Calculated properties

formula  space group  method  result
NiNb2Te2O10  No. 2  r²SCAN+U  n-type DOS effective mass 1.5 mₑ; effective DOS Nc (T = 300 K) 4.8e+19 cm⁻³; energy separation to the next conduction band of the same spin 0.01 eV; valence-band hole effective mass 7.3 mₑ; valence-band density-of-states effective mass 6.2 mₑ; effective density of states in the valence band at 300 K 3.9e+20 cm⁻³
BaLa2O4  No. 15  r2SCAN  n-type DOS effective mass 0.58 mₑ; effective DOS Nc (T = 300 K) 1.1e+19 cm⁻³; gap to the next-higher conduction band 0.11 eV; valence-band hole effective mass 3.3 mₑ; valence-band density-of-states effective mass 6.6 mₑ; effective density of states in the valence band at 300 K 4.2e+20 cm⁻³
Rb2Ag2GeSe4  No. 70  r²SCAN+rVV10  n-type DOS effective mass 0.26 mₑ; effective DOS Nc (T = 300 K) 3.3e+18 cm⁻³; gap to the next-higher conduction band 0.87 eV; valence-band hole effective mass 1.3 mₑ; valence-band density-of-states effective mass 3.0 mₑ; effective density of states in the valence band at 300 K 1.3e+20 cm⁻³
Ca2(SO3)2·H2O  No. 60  r2SCAN  n-type DOS effective mass 4.6 mₑ; effective DOS Nc (T = 300 K) 2.5e+20 cm⁻³; gap to the next-higher conduction band 0.00 eV; valence-band hole effective mass 6.3 mₑ; valence-band density-of-states effective mass 7.5 mₑ; effective density of states in the valence band at 300 K 5.1e+20 cm⁻³
C10H4Br4N2  No. 9  r²SCAN+rVV10  n-type DOS effective mass 4.8 mₑ; effective DOS Nc (T = 300 K) 2.6e+20 cm⁻³; gap to the next-higher conduction band 0.06 eV; valence-band hole effective mass 11 mₑ; valence-band density-of-states effective mass 10 mₑ; effective density of states in the valence band at 300 K 8.1e+20 cm⁻³
Rb2Sr(CO3)2  No. 166  r2SCAN  n-type DOS effective mass 0.65 mₑ; effective DOS Nc (T = 300 K) 1.3e+19 cm⁻³; gap to the next-higher conduction band 0.72 eV; valence-band hole effective mass 3.3 mₑ; valence-band density-of-states effective mass 4.1 mₑ; effective density of states in the valence band at 300 K 2.1e+20 cm⁻³
K6O(AsO4)Cl  F-43m  r2SCAN  n-type DOS effective mass 0.49 mₑ; effective DOS Nc (T = 300 K) 8.7e+18 cm⁻³; gap to the next-higher conduction band 2.04 eV; VB1–VB2 splitting 0.00 eV
C15H13BrO5S  No. 2  r²SCAN+rVV10  n-type DOS effective mass 14 mₑ; effective DOS Nc (T = 300 K) 1.3e+21 cm⁻³; gap to the next-higher conduction band 0.35 eV; valence-band hole effective mass 4.7 mₑ; valence-band density-of-states effective mass 5.2 mₑ; effective density of states in the valence band at 300 K 3e+20 cm⁻³
rhombohedral LiNbO3  No. 161  r2SCAN  n-type DOS effective mass 7.9 mₑ; effective DOS Nc (T = 300 K) 5.6e+20 cm⁻³; gap to the next-higher conduction band 0.00 eV; valence-band hole effective mass 3.7 mₑ; valence-band density-of-states effective mass 8.8 mₑ; effective density of states in the valence band at 300 K 6.5e+20 cm⁻³
V4OF11  No. 1  r²SCAN+U  n-type DOS effective mass 19 mₑ; effective DOS Nc (T = 300 K) 2.1e+21 cm⁻³; energy separation to the next conduction band of the same spin 0.09 eV; opposite-spin CB edge relative to the overall CB minimum 1.12 eV; valence-band hole effective mass 17 mₑ; valence-band density-of-states effective mass 12 mₑ
InAtBr  Cm  r²SCAN+rVV10  n-type DOS effective mass 1.5 mₑ; effective DOS Nc (T = 300 K) 4.6e+19 cm⁻³; gap to the next-higher conduction band 1.04 eV; valence-band hole effective mass 1.5 mₑ; valence-band density-of-states effective mass 2.3 mₑ; effective density of states in the valence band at 300 K 8.5e+19 cm⁻³
Rb3VTeSe3  R3m  r²SCAN+rVV10  n-type DOS effective mass 2.5 mₑ; effective DOS Nc (T = 300 K) 1e+20 cm⁻³; gap to the next-higher conduction band 0.00 eV; valence-band hole effective mass 2.1 mₑ; valence-band density-of-states effective mass 2.2 mₑ; effective density of states in the valence band at 300 K 8.1e+19 cm⁻³